crystal	space group	case	method	remark	result	lab value
LaPO4	P6222	-	HSE06 hybrid DFT	-	computed smallest valence-to-conduction band separation at the same k-point 7.04 eV; computed electronic band gap E_g with SOC included 7.00 eV	LaPO4 (P21/c): band gap 8.7 eV
In2GaAlP4	Cm	-3.6% biaxial strain in the (100) plane	r²SCAN+D4	-	computed E_g^dir 1.513 eV	-
SnRhMnO6	#102	-	PBEsol+U	signs depend on the cell's orientation	e15 coefficient 0.05 C m⁻²; e31 coefficient 0.08 C m⁻²; e33 coefficient -0.01 C m⁻²	-
Ca2Ru3O8	C2/m	-	r2SCAN meta-GGA	-	m_e* at 8° from c 2.4 m_0; electron eff. mass (8° off the (100) normal) 9.4 m_0; effective mass of electrons along the crystallographic b axis 22 m_0	-
orthorhombic cesium molybdate	-	-	r²SCAN+SOC	-	valence-band spin splitting 0.00 meV; linear spin-splitting coefficient for holes 0.00 eV Å; energy separation of the spin-split conduction bands 0.00 meV; coefficient α of the linear-in-k spin splitting in the conduction band 0.00 eV Å	-
PtLi2H2	#71	-	r2SCAN meta-GGA	-	DOS at the Fermi level (SOC included) 0.07 per eV per atom; cohesive energy per atom with spin-orbit coupling (SOC) 3.13 eV atom⁻¹	-
NiCr3P4O16	#6	-	r²SCAN+U	-	computed smallest valence-to-conduction band separation at the same k-point 0.31 eV	-
Ni2Ta3	#139	-	EAM (force field)	without LO-TO splitting	highest optical phonon frequency at Γ 216 cm^-1	-
Suzuki-type CdNa6Cl8	-	-	r2SCAN meta-GGA	-	G-modulus 14.2 GPa; Young's modulus of elasticity 35.3 GPa; Poisson's ratio 0.24; density 2.51 g/cm^3; modulus of hydrostatic compression 23.0 GPa; universal anisotropic index 0.23	-
calcium chlorite	#68	for T = 600 K	r²SCAN+rVV10	-	frequency below which phonons contribute 50% of κ_L in 100 nm grains 74 cm^-1; frequency below which phonons contribute 90% of κ_L in 100 nm grains 203 cm^-1	-
SnFeBiSrO6	#146	-	GGA-PBEsol	not the ground state	cell volume per atom 13 A^3/atom	-
Ru2BaSb2	#139	-	HISS	-	computed band gap 0.0 eV	-
C2I4O2Pt2	#15	-1.5% biaxial strain parallel to (001)	rVV10	-	cell volume per atom 28 A^3/atom	-
B3 magnesium sulfide	-	Sc-on-Mg substitution (Sc_Mg), at the chemical potential limit most favorable to the defect	r²SCAN with HSE06 band edges	further charges may be stable	ΔE_f(q = +1) with the Fermi energy at the VBM -2.21 eV	-
Fm-3m Ag(111) on I-42d CuAlS2(110)	-	-	r²SCAN+rVV10	this method failed a lab check: work of separation	work of separation W_sep 0.90 J/m²	-
Sc3B5O12	#53	-	r2SCAN meta-GGA	-	Pugh ratio (K/G) 1.75; compressional wave velocity 10.0 km s⁻¹; sound velocity v_T (shear mode) 5.70 km s⁻¹; mean sound speed 6.34 km s⁻¹; Θ_D 927 K; amorphous limit of the lattice thermal conductivity 2.9 W m⁻¹ K⁻¹	-